Simulation summary

1. non-crystalline Ga13Se87 (at.%): r2SCAN+rVV10 (remark: a learned potential made the glass) mass density ρm 4.384 g/cm^3, elastic modulus 16.342 GPa, ⟨CN⟩ 2.362, mean bond length ⟨d⟩ 2.388 Å, energy of formation from the elements -0.123 eV/atom